Al2 La1 O6 Sc1 in P4/mmm ((2+2) SL) was studied in PBEsol, where its volume per atom equals 10.1 Å^3/atom.
The 121Sb Mössbauer spectrum of ErPdSb in F-43m was studied in r2SCAN, where its Sb isomer shift δ (vs. InSb) equals 1.90 mm/s and its Sb Mössbauer quadrupole coupling constant e²qQ equals 0.00 mm/s.
Ge2 Ir2 La1 Mg1 in P-3m1 was studied in r2SCAN, where its modulus of rigidity equals 22.3 GPa, its tensile modulus equals 63.0 GPa, its Poisson's coefficient ν equals 0.42, its crystallographic density D_x equals 10.1 g/cm³, its B equals 120 GPa and its universal anisotropy index A^U equals 15.
Zr2PtGa8 in P4/mmm was studied in r2SCAN, where its E_f equals -0.49 eV/atom.
Within r²SCAN+rVV10, FrAgUSe3 in Cmcm is found to have a crystallographic density D_x of 7.25 g/cm³ and a ΔH_f (incl. SOC) of -1.284 eV/atom.
Al1 B2 Rh2 in Cmmm was studied in r2SCAN, where its net spin moment equals 0.00 μ_B/atom.
B1 F3 in P2_1/c was studied in r²SCAN+rVV10, where its closest B–F contact distance equals 1.31 angstrom.
Within HSE06, Ag5 Cl5 F2 in C2/m is found to have a calculated band-gap energy of 0.00 eV.
Cr2 F7 K1 in Cmmm was studied in PBEsol (remark: not the ground state), where its volume per atom equals 12.8 Å^3/atom.
Holes in the valence band of Ba1 Ca2 H14 Ti2 in I4/mmm was studied in HSE06 with spin–orbit coupling, where its thermoelectric power (TEP) at 600 K with doping of 1e+18 per cubic centimetre equals 654 μV K⁻¹, its thermoelectric power (TEP) at 600 K with doping of 1e+19 per cubic centimetre equals 456 μV K⁻¹, its thermoelectric power (TEP) at 600 K with doping of 1e+20 per cubic centimetre equals 257 μV K⁻¹ and its thermoelectric power (TEP) at 600 K with doping of 1e+21 per cubic centimetre equals 72 μV K⁻¹.
Al1 Ba1 Ca1 Cu1 in R3m was studied in PET-OMat-S (machine-learned potential), where its lowest optical-branch frequency at the BZ center (negative for an imaginary mode) equals 59.74 1/cm.
ordered Cd0.5Zn0.5Te0.5S0.5 in R3m was studied in r2SCAN, where its E_f equals -0.70 eV/atom.